First-principles data

Al₇₂CoLa₂₃ (P6̄m2, hexagonal) by r²SCAN (remark: the magnetic order is undecided) → total spin moment 2.82 μB/formula unit
ReMoS₃Se (P3m1, trigonal) by r2SCAN+rVV10 (remark: another spin order may be lower) → magnetic moment 0.66 μB per formula unit
Cs4CrTe4 (I-42m) by HSE06 (remark: another spin order may be lower) → total magnetic moment 2.00 μB per formula unit
ScHo₃S₆ (R3, rhombohedral) by r2SCAN+rVV10 (remark: 4f moments left out) → total magnetic moment per formula unit 0.00 μB
ScZnYO₄ (R3m, rhombohedral) by HSE06 → total magnetic moment per formula unit 0.00 μB
TiH₂ (titanium hydride) (P6₃mc, hexagonal) by r²SCAN → total spin moment 0.00 μB per formula unit
Ir3Co2 (Cmmm) by BEEF-vdW (remark: another spin order may be lower) → total magnetic moment 4.02 μB per formula unit
CoFe₃Cs₂F₁₀ (P1̄, triclinic) by PBE+U (remark: another spin order may be lower) → magnetic moment 0.99 μB/formula unit